Calculated properties

[r2SCAN+rVV10] NbVCTe₂ (space group #156): elastic shear modulus = 41.4 GPa, Young's modulus E = 102 GPa, Poisson's ratio = 0.23, theoretical density = 7.32 g cm⁻³, K = 50.9 GPa
[DFT-r2SCAN] RhAuAl2 (space group Cmme): elastic shear modulus = 88 GPa, Young's modulus E = 226 GPa
[DFT-r2SCAN] Sc₄MnRh₅ (space group #123): elastic shear modulus = 69.2 GPa, Young's modulus E = 181 GPa, Poisson's ratio = 0.30, theoretical density = 7.76 g cm⁻³, K = 154 GPa, universal anisotropy index A^U = 0.04
[r2SCAN+U] NaFe₃(PO₄)₃ (space group #15): elastic shear modulus = 52.6 GPa, Young's modulus E = 136 GPa, Poisson's ratio = 0.30, theoretical density = 3.72 g cm⁻³, K = 110 GPa, universal anisotropy index A^U = 0.61
[r2SCAN+rVV10] PbSbF₇ (space group #2): elastic shear modulus = 20.0 GPa, Young's modulus E = 51.5 GPa, Poisson's ratio = 0.28, theoretical density = 6.31 g cm⁻³, K = 38.7 GPa, universal anisotropy index A^U = 0.70
[DFT-r2SCAN] Fe₃Rh (space group #225): elastic shear modulus = 87 GPa, Young's modulus E = 230 GPa
[DFT-r2SCAN] Y₃Pd₇ (space group #12): elastic shear modulus = 44.9 GPa, Young's modulus E = 120 GPa, Poisson's ratio = 0.34, theoretical density = 9.32 g cm⁻³, K = 121 GPa, universal anisotropy index A^U = 0.60
[DFT-r2SCAN] Y₃Al (space group #221): elastic shear modulus = 32.4 GPa, Young's modulus E = 79.6 GPa, Poisson's ratio = 0.23, theoretical density = 4.43 g cm⁻³, K = 48.8 GPa, universal anisotropy index A^U = 0.14
[DFT-r2SCAN] NbMoO₄ (space group #65): elastic shear modulus = 77 GPa, Young's modulus E = 207 GPa
[DFT-r2SCAN] Ti₂AuN (space group #166): elastic shear modulus = 100 GPa, Young's modulus E = 255 GPa, Poisson's ratio = 0.28, theoretical density = 9.51 g cm⁻³, K = 189 GPa, universal anisotropy index A^U = 0.30
[r2SCAN+U+rVV10] CrWO₂Cl₄ (space group #12): elastic shear modulus = 32 GPa, Young's modulus E = 79 GPa
[DFT-r2SCAN] Pd₄BH₂ (space group #65): elastic shear modulus = 29 GPa, Young's modulus E = 81 GPa
[DFT-r2SCAN] MgZn₁₁Ga (space group #12): elastic shear modulus = 26.3 GPa, Young's modulus E = 71.3 GPa, Poisson's ratio = 0.35, theoretical density = 6.82 g cm⁻³, K = 79.9 GPa, universal anisotropy index A^U = 0.32
[DFT-r2SCAN] Ta₂ReB₂ (space group #127): elastic shear modulus = 219 GPa, Young's modulus E = 534 GPa
[DFT-r2SCAN] Nb₂VMn₆ (space group #1): elastic shear modulus = 87 GPa, Young's modulus E = 201 GPa
[DFT-r2SCAN] PdAg₈Au₃ (space group #10): elastic shear modulus = 32.1 GPa, Young's modulus E = 88.5 GPa, Poisson's ratio = 0.38, theoretical density = 12.6 g cm⁻³, K = 121 GPa, universal anisotropy index A^U = 1.2
[r2SCAN+rVV10] C₁₄H₁₁ClF₃N (space group #2): elastic shear modulus = 5.5 GPa, Young's modulus E = 14.5 GPa, Poisson's ratio = 0.32, theoretical density = 1.56 g cm⁻³, K = 11.1 GPa, universal anisotropy index A^U = 7.5
[DFT-r2SCAN] FePd₂Au₂ (space group #139): elastic shear modulus = 40.2 GPa, Young's modulus E = 112 GPa, Poisson's ratio = 0.39, theoretical density = 14.1 g cm⁻³, K = 165 GPa, universal anisotropy index A^U = 1.2
[DFT-r2SCAN] ZrTiMn₄ (space group #160): elastic shear modulus = 82.8 GPa, Young's modulus E = 180 GPa, Poisson's ratio = 0.09, theoretical density = 6.43 g cm⁻³, K = 72.3 GPa, universal anisotropy index A^U = 0.09
[DFT-r2SCAN] YAgZnF₆ (space group #163): elastic shear modulus = 13.3 GPa, Young's modulus E = 36.6 GPa, Poisson's ratio = 0.37, theoretical density = 4.63 g cm⁻³, K = 37.4 GPa, universal anisotropy index A^U = 1.6
[DFT-r2SCAN] MgF2 (space group Pa-3): elastic shear modulus = 63 GPa, Young's modulus E = 160 GPa; vs measured: MgF2 (rutile, P42/mnm): shear modulus 54.31 GPa (single crystal, 298 K, Hill average from single-crystal constants, ultrasonic pulse); MgF2 (tetragonal, P42/mnm): Young's modulus 117 GPa (ceramic)
[DFT-r2SCAN] Zr3TaOs3Si2 (space group P-62m): elastic shear modulus = 98 GPa, Young's modulus E = 255 GPa
[DFT-r2SCAN] Ru₃B (space group #63): elastic shear modulus = 92.3 GPa, Young's modulus E = 253 GPa, Poisson's ratio = 0.37, theoretical density = 11.2 g cm⁻³, K = 324 GPa, universal anisotropy index A^U = 9.3
[r2SCAN+U+rVV10] BiNiO(AsO4) (space group P-1): elastic shear modulus = 42 GPa, Young's modulus E = 108 GPa